Computed values

We ran r2SCAN meta-GGA on La₁₁Cr₄ThN₂₀ (Cm) and found that its volume of the conventional unit cell (72 atoms) is 1060 Å³ and its volume per atom is 14.72 Å³.